First-principles data

LiSrCuGeSe4 [I-4] by HSEsol -> magnetic moment 0.0 μB/atom
GeNiTa [#189] by optPBE-vdW -> calculated energy gap 0.0 eV
WS$_{2}$(0001) covered by PbZrO$_{3}$(100) by r²SCAN+rVV10 with HSE06 band edges -> barrier height for holes going from PbZrO$_{3}$ to WS$_{2}$ -0.03 eV, barrier height for electrons going from WS$_{2}$ to PbZrO$_{3}$ 2.00 eV
Si$_{6}$VW$_{2}$ [#69] by DFT-PBEsol -> calculated energy gap 0.0 eV
Br$_{2}$Cl$_{4}$CsRb [#166], m/n superlattice, m = 2, n = 2 by DFT-HSE06 -> ΔE$_{f}$ -1.1 eV per atom
Cd$_{2}$MgTe$_{4}$Zn [#6] by DFT (LDA) -> calculated largest spacing between adjacent energy levels near the Fermi level 0.981 eV, calculated energy of the lowest unoccupied state relative to the highest occupied state 0.981 eV
CsF$_{6}$PbTl [#149] by DFT-HSE06 -> calculated lowest direct bandgap 4.68 eV, bandgap calculated with spin–orbit coupling (SOC) 4.57 eV, calculated direct gap E$_{g}$,dir with spin-orbit coupling included 4.58 eV
La3As2Te [P-3m1] by PBEsol + SOC -> superconducting transition temperature for μ* = 0.10 0.00 K, superconducting transition temperature for μ* = 0.16 0.00 K
Ge$_{3}$SbTe$_{5}$Tl [#160], start: r²SCAN by GW (G₀W₀@r²SCAN) -> calculated energy gap 0.7 eV
AlO$_{6}$TaV [#102] by DFT-HSE06 -> electronic dielectric constant 5.12, index of refraction (n) 2.26, optical anisotropy Δn 0.076, below-bandgap Fresnel reflectance 0.150, electronic polarisability 12.6 Å³ per formula unit
L12 LaTl$_{3}$ by PBEsol + SOC -> superconducting gap Δ 0.29 meV, relative width of the superconducting gap distribution 22 %, London magnetic penetration depth 55 nm, SC coherence length (ξ) 240 nm, electronic specific heat coefficient γ including electron-phonon enhancement 12 mJ/(K² mol of formula units), electronic density of states N(E$_{F}$) for both spin directions 0.75 per eV per atom
F$_{7}$MoTl$_{4}$ [#12] by r²SCAN+U -> energy above the convex hull 32 meV atom⁻¹, D$_{calc}$ 7.02 g/cm^3, E$_{form}$ (SOC) -2.141 eV per atom
Ba2GaSbS5 [Cmc21] by r²SCAN+rVV10 -> D$_{calc}$ 4.44 g/cm^3
BaMgF$_{4}$ (barium magnesium fluoride) [#63], electrons as charge carriers by r²SCAN + SOC -> Seebeck coefficient at 300 K and a carrier concentration of 1e+18 cm⁻³ -408 μV/K, Seebeck coefficient at 300 K and a carrier concentration of 1e+19 cm⁻³ -216 μV/K, Seebeck coefficient at 300 K and a carrier concentration of 1e+20 cm⁻³ -70 μV/K
LiBeBO3 [P-1] by DFT-r2SCAN -> average on-site force constant of Li 83 N/m, average on-site force constant of Be 263 N/m, average on-site force constant of B 653 N/m, average on-site force constant of O 378 N/m
amorphous Te$_{0.89}$Sn$_{0.11}$ by r²SCAN+rVV10 (remark: a learned potential made the glass; this method failed its lab check; its conductivities tend to be low) -> Allen-Feldman thermal conductivity at 100 K 0.151 W/m-K, Allen-Feldman thermal conductivity at 150 K 0.157 W/m-K, Allen-Feldman thermal conductivity at 200 K 0.159 W/m-K, Allen-Feldman thermal conductivity at 250 K 0.160 W/m-K, Allen-Feldman thermal conductivity at 400 K 0.161 W/m-K, Allen-Feldman thermal conductivity at 500 K 0.161 W/m-K